Task: estimate the r2SCAN result for tetragonal GaCo4Ti3 in No. 123.
Answer: unit cell volume 102.7 Å³ and number of formula units Z 1

Task: estimate the r2SCAN result for Ag2NiSn in P4/nmm.
Answer: unit cell volume (8 atoms) 133.0 Å³ and volume per atom 16.62 Å³

Q: What does r2SCAN+rVV10 give for Fe3Ni3Sb4 in P-1?
A: The unit-cell volume is 311.6 Å³ and the number of atoms in the cell is 20.

Task: estimate the PBEsol result for rhombohedral PbLiF3 in No. 160.
Answer: volume of the unit cell (hexagonal axes, 15 atoms) 181.2 Å³

Task: estimate the PBEsol result for Pt5Au in P-62m.
Answer: unit-cell volume 92.58 Å³ and number of formula units Z 1

Q: What does PBE give for La4Pb2I in I-42d?
A: The unit cell volume (Z = 4) is 957.0 Å³.

Task: estimate the r2SCAN result for tetragonal CdAu2SiS4 in No. 121.
Answer: cell volume V (Z = 2) 349.6 Å³

Task: estimate the optB86b-vdW result for rock-salt SnSe in Fm-3m.
Answer: volume of the conventional unit cell (Z = 4) 217.2 Å³ and volume per atom 27.15 Å³

Task: estimate the PET-OMat-S (machine-learned potential) result for tetragonal Ni9PtFeMn in No. 99.
Answer: volume of the unit cell 137.7 Å³, number of formula units Z 1 and volume per atom 11.48 Å³

Q: What does SCAN give for hexagonal ZrN in No. 194?
A: The unit cell volume is 48.13 Å³ and the number of formula units Z is 2.

Q: What does r2SCAN+rVV10 give for rhombohedral GaCsI3 in No. 166?
A: The unit cell volume (hexagonal axes) is 1371 Å³, the number of atoms in the cell is 30 and the volume per atom is 45.70 Å³.

Q: What does PBE+D3 give for calcite-type FeBO3 in R-3c (remark: D3 may have made this false)?
A: The cell volume V (hexagonal axes) is 275.7 Å³, the number of formula units Z is 6 and the volume per atom is 9.190 Å³.

Task: estimate the PET-OMat-S (machine-learned potential) result for tetragonal SnSi2 in No. 141.
Answer: cell volume V 301.0 Å³, number of formula units Z 4 and volume per atom 25.08 Å³

Task: estimate the HISS result for Mg6AgGa2 in P-62m.
Answer: volume of the conventional unit cell (9 atoms) 179.9 Å³

Q: What does r2SCAN give for rhombohedral AlCoFe6 in No. 166?
A: The cell volume (hexagonal axes, 24 atoms) is 282.5 Å³.

Task: estimate the r2SCAN result for tetragonal YbHCl in No. 129.
Answer: unit cell volume (Z = 2) 96.97 Å³ and volume per atom 16.16 Å³

Q: What does r2SCAN give for orthorhombic Ra2CmO4 in No. 55?
A: The volume of the unit cell (14 atoms) is 273.4 Å³ and the volume per atom is 19.53 Å³.

Q: What does r2SCAN give for tetragonal CuIrLi4 in No. 97?
A: The cell volume (Z = 2) is 186.4 Å³.

Task: estimate the r2SCAN+U result for monoclinic CdCuO2 in No. 15.
Answer: cell volume V 180.2 Å³, number of atoms in the cell 16 and volume per atom 11.26 Å³

Task: estimate the PBEsol result for W5Ge3 in I4/mcm.
Answer: unit-cell volume (Z = 4) 479.9 Å³

Task: estimate the MACE-MPA-0 (machine-learned potential) result for cubic GaPtTiLi in No. 216.
Answer: conventional cell volume (Z = 4) 231.3 Å³

Task: estimate the PBEsol result for Cu5Sn4 in I4/mmm.
Answer: unit-cell volume (Z = 2) 311.2 Å³

Q: What does r2SCAN give for ZrGe2Si3N8 in Pm?
A: The cell volume V (Z = 1) is 168.8 Å³.

Q: What does r2SCAN give for tetragonal Mg15AgO16 in No. 139?
A: The unit cell volume (64 atoms) is 611.2 Å³.

Task: estimate the r2SCAN result for tetragonal CuTi10Sb5 in No. 97.
Answer: cell volume V (32 atoms) 571.8 Å³

Task: estimate the r2SCAN+rVV10 result for hexagonal W2N in No. 194.
Answer: cell volume 72.24 Å³ and number of formula units Z 2

Task: estimate the EAM (force field) result for trigonal Co8Ta3Mo in No. 156.
Answer: cell volume V (12 atoms) 155.9 Å³

Q: What does r2SCAN+rVV10 give for cotunnite (PbCl2) in Pnma?
A: The unit cell volume (12 atoms) is 313.8 Å³.

Task: estimate the EAM (force field) result for Pt in Fm-3m.
Answer: unit cell volume 60.24 Å³ and number of atoms in the cell 4

Task: estimate the PBEsol result for CsYO2 in P63/mmc.
Answer: conventional cell volume 143.2 Å³ and number of formula units Z 2

Q: What does PBEsol give for tetragonal Bi2GaIn in No. 122?
A: The unit cell volume is 554.8 Å³ and the number of formula units Z is 4.

Task: estimate the PET-MAD-S 1.6 (machine-learned potential) result for Hf3Ta5Si8 in Pm.
Answer: cell volume 250.4 Å³ and number of atoms in the cell 16